Calculated properties

- Ti5CuGa3 in P63/mcm: r²SCAN Weiss temperature 136 K
- CuGeTeO6 in #15: r2SCAN+U Weiss temperature -8.4 K
- BaNiNpO6 in #5: r2SCAN+U Weiss temperature -2.9 K
- CrRh2 in #194: r²SCAN Weiss temperature -1440 K
- HfZrTiIn in #129: r²SCAN (remark: With all its spins parallel, the crystal lies 5.0 meV per spin above this order in r2SCAN, which is far less than in the model. So its spins don't follow the model, and none of these values can be relied on) Weiss temperature -77 K
- TaVO4 in #12: r2SCAN+U Weiss temperature -1.8 K
- Sc12Ni5Sn in #71: r²SCAN Weiss temperature 6.1 K
- NH4MnBr3 in #173: r2SCAN+U+rVV10 Weiss temperature -96 K